r2SCAN+rVV10 gives K2TlSeS in #11 a σ_abs/V for a small spherical nanoparticle in water at λ = 400–700 nm of 8.6 μm²/μm³ and a σ_abs/V for a small spherical nanoparticle in water at λ = 700–1350 nm of 14 μm²/μm³.
r²SCAN predicts that Ba2Au3Sn6 in #189 has a σ_abs/V for a small spherical nanoparticle in water at λ = 400–700 nm of 13 μm²/μm³ and a σ_abs/V for a small spherical nanoparticle in water at λ = 700–1350 nm of 4.4 μm²/μm³.
r2SCAN+rVV10 gives Pd3Te8 in #148 a σ_abs/V for a small spherical nanoparticle in water at λ = 400–700 nm of 15 μm²/μm³ and a σ_abs/V for a small spherical nanoparticle in water at λ = 700–1350 nm of 4.9 μm²/μm³.
r²SCAN gives Ta2CuAu in #25 a σ_abs/V for a small spherical nanoparticle in water at λ = 400–700 nm of 10 μm²/μm³ and a σ_abs/V for a small spherical nanoparticle in water at λ = 700–1350 nm of 4.5 μm²/μm³.
r²SCAN predicts that CePdSn in #62 has a σ_abs/V for a small spherical nanoparticle in water at λ = 400–700 nm of 18 μm²/μm³ and a σ_abs/V for a small spherical nanoparticle in water at λ = 700–1350 nm of 6.1 μm²/μm³.
r²SCAN gives Ca5Mg4Ag in #123 a σ_abs/V for a small spherical nanoparticle in water at λ = 400–700 nm of 37 μm²/μm³ and a σ_abs/V for a small spherical nanoparticle in water at λ = 700–1350 nm of 7.0 μm²/μm³.
r²SCAN predicts that HfNb5 in #65 has a σ_abs/V for a small spherical nanoparticle in water at λ = 400–700 nm of 15 μm²/μm³ and a σ_abs/V for a small spherical nanoparticle in water at λ = 700–1350 nm of 3.6 μm²/μm³.
r2SCAN+rVV10 predicts that Y5SnTe4 in I4/m has a σ_abs/V for a small spherical nanoparticle in water at λ = 400–700 nm of 17 μm²/μm³ and a σ_abs/V for a small spherical nanoparticle in water at λ = 700–1350 nm of 18 μm²/μm³.
r²SCAN gives LiAu6In in #187 a σ_abs/V for a small spherical nanoparticle in water at λ = 400–700 nm of 26 μm²/μm³ and a σ_abs/V for a small spherical nanoparticle in water at λ = 700–1350 nm of 1.9 μm²/μm³.
r²SCAN predicts that Sc2HfCo in #62 has a σ_abs/V for a small spherical nanoparticle in water at λ = 400–700 nm of 14 μm²/μm³ and a σ_abs/V for a small spherical nanoparticle in water at λ = 700–1350 nm of 4.4 μm²/μm³.
r²SCAN predicts that Sc5Pd6Ag in #71 has a σ_abs/V for a small spherical nanoparticle in water at λ = 400–700 nm of 27 μm²/μm³ and a σ_abs/V for a small spherical nanoparticle in water at λ = 700–1350 nm of 5.8 μm²/μm³.
r²SCAN predicts that SrPdAl in #129 has a σ_abs/V for a small spherical nanoparticle in water at λ = 400–700 nm of 38 μm²/μm³ and a σ_abs/V for a small spherical nanoparticle in water at λ = 700–1350 nm of 3.5 μm²/μm³.
r²SCAN gives TaNi3Zn2 in #123 a σ_abs/V for a small spherical nanoparticle in water at λ = 400–700 nm of 19 μm²/μm³ and a σ_abs/V for a small spherical nanoparticle in water at λ = 700–1350 nm of 4.9 μm²/μm³.
r²SCAN gives GdThPd2 in Amm2 a σ_abs/V for a small spherical nanoparticle in water at λ = 400–700 nm of 19 μm²/μm³ and a σ_abs/V for a small spherical nanoparticle in water at λ = 700–1350 nm of 7.2 μm²/μm³.
r²SCAN predicts that CaLaInGa in #216 has a σ_abs/V for a small spherical nanoparticle in water at λ = 400–700 nm of 17 μm²/μm³ and a σ_abs/V for a small spherical nanoparticle in water at λ = 700–1350 nm of 6.0 μm²/μm³.
r²SCAN gives Pd15Cu4Ag in #123 a σ_abs/V for a small spherical nanoparticle in water at λ = 400–700 nm of 17 μm²/μm³ and a σ_abs/V for a small spherical nanoparticle in water at λ = 700–1350 nm of 3.6 μm²/μm³.
r²SCAN gives TiTaMo in #12 a σ_abs/V for a small spherical nanoparticle in water at λ = 400–700 nm of 11 μm²/μm³ and a σ_abs/V for a small spherical nanoparticle in water at λ = 700–1350 nm of 4.2 μm²/μm³.
r²SCAN gives W10GeSi5 in I422 a σ_abs/V for a small spherical nanoparticle in water at λ = 400–700 nm of 11 μm²/μm³ and a σ_abs/V for a small spherical nanoparticle in water at λ = 700–1350 nm of 3.8 μm²/μm³.
r²SCAN predicts that Pd3CuAg2 in #65 has a σ_abs/V for a small spherical nanoparticle in water at λ = 400–700 nm of 22 μm²/μm³ and a σ_abs/V for a small spherical nanoparticle in water at λ = 700–1350 nm of 5.6 μm²/μm³.
r²SCAN gives ordered Hg0.2Cd0.8O in #87 a σ_abs/V for a small spherical nanoparticle in water at λ = 400–700 nm of 8.2 μm²/μm³ and a σ_abs/V for a small spherical nanoparticle in water at λ = 700–1350 nm of 0.74 μm²/μm³.